When Al$_{5}$PtTi$_{4}$ (No. 123) is calculated with EAM (force field) (remark: doubtful: it relaxed to a cell whose proportions differ from the given one's by over 8%), the bulk modulus is 86 GPa.
We ran r2SCAN+rVV10 with HSE06 band edges on the t-HfO$_{2}$(001)/TiNiSn(100) heterojunction and found that its valence offset (film less substrate) is -3.93 eV and its conduction offset (film less substrate) is 1.78 eV.
When Mg$_{2}$BeSeTe$_{2}$ (No. 44) is calculated with HSE, the longest distance from Te to its first shell of neighbours is 2.437 Å.
When FeSc$_{4}$Te (No. 15) is calculated with r2SCAN+rVV10 (remark: doubtful: it includes the strain energy of another functional's geometry), the energy of formation is -0.45 eV/atom.
When Pd$_{2}$IrSb$_{6}$ (No. 162) is calculated with r²SCAN, the states at the Fermi level per eV per atom of its element (Ir 5d) is 0.30, the states at the Fermi level per eV per atom of its element (Pd 4d) is 0.12, the states at the Fermi level per eV per atom of its element (Sb 5s) is 0.030 and the states at the Fermi level per eV per atom of its element (Sb 5p) is 0.44.
We ran r2SCAN with HSE06 band edges on the point defect $\mathrm{Sn_{i}}$ in ordered Sn$_{0.75}$Ge$_{0.25}$O$_{2}$ (No. 71) (remark: further charges may be stable) and found that its transition level above valence band (+4/+2) is 1.85 eV, its transition level below conduction band (+4/+2) is 1.03 eV, its transition level above valence band (+2/+1) is 2.79 eV, its transition level below conduction band (+2/+1) is 0.08 eV, its transition level above valence band (+1/0) is 2.85 eV and its transition level below conduction band (+1/0) is 0.02 eV.
When Zn diffusing interstitially in GaN (wurtzite, doubly positive) is calculated with r²SCAN (remark: this method missed its lab check), the migration barrier (within the (0 0 1) plane) is 1.08 eV.
We ran r2SCAN+rVV10 on Ti$_{4}$OS$_{8}$Cl$_{6}$ (No. 15) and found that its electron mass (at 3° from a) is 2.6 m_e, its electron mass (at 3° from the normal to the ab plane) is 13 m_e and its electron mass (along b) is 32 m_e.